{"compound": "BaPbZr₂O₆", "space_group": "I4mm", "method": "PET-OMAD-S (machine-learned potential)", "volume of the unit cell [Å³]": 291.2, "number of formula units Z": 2, "volume per atom [Å³]": 14.56}
{"compound": "AgAl₃", "space_group": "P3̄m1", "method": "SevenNet-0 (machine-learned potential)", "unit cell volume (4 atoms) [Å³]": 66.79}
{"compound": "LiSnO3", "space_group": "P4mm", "method": "r2SCAN", "cell volume V [Å³]": 65.76, "number of formula units Z": 1}
{"compound": "CaCuSn₂", "space_group": "Cmcm", "method": "r2SCAN", "unit-cell volume [Å³]": 383.4, "number of atoms in the cell": 16}